Calculated properties

InSnBa2 (space group Cm, No. 8), uniaxially strained by -4.5% along [100], zero transverse strain
functional: DFT-r2SCAN
mean distance to the nearest neighbour: 3.138 Å
shortest distance from In to its first shell of neighbours: 2.862 Å
longest distance from In to its first shell of neighbours: 2.905 Å